- YZr₂N₃ [P3̄m1, no. 164], (011̄3) surface: DFT (r2SCAN) γ_surf 1.8 J/m2